First-principles data

Al1 B2 W2 in P4/mbm, No. 127, neutral missing aluminum atom, at the Al-rich extreme by r2SCAN → ΔE_f 2.52 eV
hilgardite-1A (Ca2H2B5O10Cl) in P1, neutral O vacancy (site 2 of 10), 40-atom cell, from the pure elements by SevenNet-l3i5 (machine-learned potential) → ΔE_f 6.14 eV
Ba2 Mo1 O5 in Pna21, No. 33, neutral missing barium atom, 4a site (0.02, 0.21, 0.0), Ba-rich conditions by r2SCAN → ΔE_f 8.08 eV
AgInS2 in R3m, neutral S vacancy (6-fold site), 28-atom cell, from the pure elements by TM (remark: doubtful: it includes the strain energy of another functional's geometry) → ΔE_f 1.77 eV
Sr4Hf3TiO12 in P-1, neutral O vacancy (site 1 of 6), 40-atom cell, from the pure elements by r2SCAN (remark: doubtful) → ΔE_f 7.02 eV
Al4 Co1 Cu1 in P3m1, No. 156, neutral missing cobalt atom, vs. pure elements, 24 atoms/cell by PBEsol → ΔE_f 1.31 eV
CdZn2S3 in R3m, neutral S vacancy (next to 1 Cd and 3 Zn), 24-atom cell, from the pure elements by HSE06 (remark: doubtful: it includes the strain energy of another functional's geometry) → ΔE_f 3.57 eV
In3Al2N5 in R-3m, neutral In-on-Al antisite, 70-atom cell, from the pure elements by PBEsol+D3(BJ) (remark: doubtful: it includes the strain energy of another functional's geometry) → ΔE_f 2.77 eV
ordered InP0.5As0.5 in Cm, No. 8, neutral missing indium atom (site 2 of 8), vs. pure elements, 32 atoms/cell by r2SCAN+SOC (remark: doubtful: it includes the strain energy of another functional's geometry) → ΔE_f 4.58 eV
Bi3 O2 S3 in I4/mmm, No. 139, neutral missing oxygen atom, at the O-rich extreme by r2SCAN+rVV10 → ΔE_f 3.55 eV
Pd3CuZn2 in P4/mmm, neutral Pd vacancy (next to 4 Cu, 6 Pd and 4 Zn), 24-atom cell, from the pure elements by r2SCAN-L (remark: doubtful: it includes the strain energy of another functional's geometry) → ΔE_f 1.29 eV
Li1 Nb1 O2 in P-6m2, No. 187, neutral missing niobium atom, at the Nb-rich extreme by r2SCAN → ΔE_f 3.39 eV
D019 MoRh3, neutral missing molybdenum atom, at the Mo-rich extreme by r2SCAN → ΔE_f 2.35 eV
Heusler Co2MnGe, neutral missing germanium atom, at the Ge-rich extreme by r2SCAN (remark: ends as Co on Ge's site beside a vacancy of Co) → ΔE_f 2.10 eV
Bi1 Cl5 Cs2 in I4mm, No. 107, neutral interstitial chlorine, vs. pure elements, 32 atoms/cell by r2SCAN → ΔE_f -0.17 eV
Hf2ZrSnSe8 in P2/m, neutral Li interstitial, 24-atom cell, from the pure elements by HSE06+D3(BJ) (remark: doubtful: it includes the strain energy of another functional's geometry) → ΔE_f -2.38 eV